YTaS4 (P2/m) was studied in HSE06+D3, where its unit-cell volume (Z = 1) equals 140.5 Å³.